DFT results

Cs₅AgCl₄ (I4/mmm), -1.6% uniaxial strain along [001] / PBEsol+D3(BJ) / volume: 39.6 Å³ per atom